{"compound": "Ac2CoMnO6", "space_group": "C2/m", "method": "r²SCAN+U fit to orders, Monte Carlo", "Curie temperature TC by total-energy mapping [K]": 361}
{"compound": "VOF", "space_group": "Cm", "system": "transition: Curie", "method": "r²SCAN+U fit to orders, Monte Carlo", "Curie temperature TC by total-energy mapping [K]": 267}
{"compound": "CrOCl", "space_group": "Pmmn", "method": "r²SCAN+U+rVV10 fit to orders, Monte Carlo", "Curie temperature TC by total-energy mapping [K]": 55}
{"compound": "Mn2FeF6", "space_group": "C2/m", "system": "transition: Curie", "method": "r²SCAN+U fit to orders, Monte Carlo", "Curie temperature TC by total-energy mapping [K]": 72}
{"compound": "CsFeO2", "space_group": "P63mc", "system": "transition: Curie", "method": "r²SCAN+U fit to orders, Monte Carlo", "Curie temperature TC by total-energy mapping [K]": 860}
{"compound": "Mg2NiMn3O8", "space_group": "C2/m", "system": "transition: Curie", "method": "r²SCAN fit to orders, Monte Carlo", "Curie temperature TC by total-energy mapping [K]": 99}
{"compound": "rhombohedral CrCl3", "measured": "CrCl3 (phase not stated): Curie temperature = 13 K (monolayer)", "method": "r²SCAN+U+rVV10 fit to orders, Monte Carlo", "Curie temperature TC by total-energy mapping [K]": 34}
{"compound": "CrSBr", "space_group": "P42/mmc", "system": "transition: Curie", "measured": "CrSBr (Pmmn): Curie temperature = 145.8 K (exfoliated monolayer, second harmonic generation)", "method": "r²SCAN fit to orders, Monte Carlo", "Curie temperature TC by total-energy mapping [K]": 82}